Simulation summary

Formula, Space group, Theory, Result
fluorite-type PtGa2, Fm-3m, PET-OMAD-S (machine-learned potential), volume of the unit cell (12 atoms) 207.4 Å³
MoAlInO6, "P42nm, no. 102", r2SCAN, unit cell volume 195.3 Å³; number of atoms in the cell 18
Cu2SrSiTe4, "I222, no. 23", WC, cell volume (16 atoms) 442.2 Å³
Ge2SbTe2, Cm, r²SCAN+D4, cell volume 572.8 Å³; number of atoms in the cell 20
Ti4Zn, I4/mmm, r2SCAN, cell volume V 165.6 Å³; number of formula units Z 2
In3Ir, "Pnma, no. 62", PBEsol, volume of the conventional unit cell 328.4 Å³; number of atoms in the cell 16
ZrYB4, "P6/mmm, no. 191", r2SCAN, unit cell volume (6 atoms) 66.84 Å³
Sn2CGe, "P-4m2, no. 115", PBEsol, volume of the unit cell (Z = 1) 86.57 Å³
ScPt3O6, "Cmmm, no. 65", r2SCAN, cell volume 233.0 Å³; number of formula units Z 2; volume per atom 11.65 Å³
ordered Y2AuIn0.5Ga0.5, "R-3m, no. 166", MS0, unit cell volume (hexagonal axes) 572.6 Å³; number of atoms in the cell 24
ordered K0.5Cs0.5Cl0.5I0.5, "P4/mmm, no. 123", PET-OMAD-S (machine-learned potential), cell volume 179.8 Å³; number of atoms in the cell 4
CdZn2STe2, Cm, r2SCAN, unit cell volume (12 atoms) 329.5 Å³
NiGa35N36, P3m1, r2SCAN, unit-cell volume 817.9 Å³; number of formula units Z 1
Ga3RhY2, "Cm, no. 8", r2SCAN, unit cell volume (12 atoms) 236.2 Å³
BaSrZrTiO6, F-43m, PBE, unit cell volume 553.2 Å³; number of formula units Z 4; volume per atom 13.83 Å³
triclinic zinc molybdate, -, HSE06, unit cell volume 527.0 Å³; number of atoms in the cell 36
CsHf2N3, P-3m1, r2SCAN, unit cell volume 91.56 Å³; number of formula units Z 1; volume per atom 15.26 Å³
β-calcium nitride, -, r2SCAN, "volume of the unit cell (hexagonal axes, Z = 6) 542.7 Å³; volume per atom 18.09 Å³"
perovskite-type Rh3CeB, -, r2SCAN, conventional cell volume 75.25 Å³; number of formula units Z 1; volume per atom 15.05 Å³
NbTaO5, "P4/nmm, no. 129", PBEsol, unit cell volume (14 atoms) 197.0 Å³
AgAlTe2, P3m1, PET-MAD-S 1.6 (machine-learned potential), unit cell volume 125.1 Å³; number of atoms in the cell 4
LuYO3, "P3m1, no. 156", PBE, cell volume V 66.12 Å³; number of formula units Z 1
m-zirconium oxide, -, rigid-ion Morse (force field), volume of the unit cell (Z = 4) 141.6 Å³; volume per atom 11.80 Å³
B1 titanium monocarbide, -, LDA, unit-cell volume (Z = 4) 77.66 Å³